DFT results

With DFT-r2SCAN, we obtain for MnFeCo2 (P4/mmm) (face: (0 0 1)) (remark: 33% if the elements aren't told apart) a share of the equilibrium shape on its main form of face of 22 %. With DFT-r2SCAN, we obtain for NbMnGe (P-62m) a reflectance (450 nm) of 48 %, a reflectance (550 nm) of 49 %, a reflectance (633 nm) of 53 % and a reflectance (650 nm) of 54 %.